DFT results

With r2SCAN + SOC, we obtain for RhBr3 [C2/m] (remark: The undoped crystal's own electrons and holes change the coefficient by 10 μV/K or more up to 10¹⁸ per cm³ at 900 K, and the second set's often at heavier doping and lower temperature too. Those values hang on the gap, and on giving electrons and holes the same relaxation time. r2SCAN usually makes a gap too narrow. HSE06 gives these bands a gap of 2.49 eV) a number density of carriers of each sign without doping at 900 K of 1.6e+17 cm^-3.